DFT results

crystal	symmetry	method	result
MnFe2Ge	F-43m	DFT-r2SCAN	unit-cell volume (16 atoms) 202.1 Å³; volume per atom 12.63 Å³
dimanganese phosphide	P-62m	DFT-PBE	unit-cell volume (9 atoms) 104.0 Å³